First-principles data

Ac2SiI2 (R-3m) by r2SCAN+rVV10 -> in-plane (ab) electron effective mass 0.31 mₑ
Na2SrPuSe4 (P2/m) by r2SCAN+rVV10 -> electron effective mass m_e* along the b direction 2.4 mₑ, c-axis electron effective mass 2.6 mₑ
InB5O8(OH)2 (C2) by DFT (r2SCAN) -> effective electron mass at 26° to the a* axis 1.3 mₑ, effective electron mass at 3° to the [10−1] direction 1.4 mₑ, electron effective mass m_e* along the b direction 1.4 mₑ
BaSrZrO4 (I4mm) by DFT (r2SCAN) -> in-plane (ab) electron effective mass 0.38 mₑ
C6H4N2O5 (P212121) by r2SCAN+rVV10 -> m_e* along a 2.4 mₑ, c-axis electron effective mass 15 mₑ, electron effective mass m_e* along the b direction 15 mₑ
BiGaAl2S6 (C2/c) by r2SCAN+rVV10 -> c-axis electron effective mass 0.51 mₑ, electron effective mass m_e* along the b direction 0.60 mₑ, conduction-band effective mass along the bc-plane normal 3.9 mₑ
Sc3(SeO3)4F (P63) by DFT (r2SCAN) -> in-plane (ab) electron effective mass 12 mₑ, c-axis electron effective mass 8.3 mₑ
Dy3NSe3 (Pnma) by DFT (r2SCAN) -> electron effective mass m_e* along the b direction 0.22 mₑ, c-axis electron effective mass 1.0 mₑ, m_e* along a 1.5 mₑ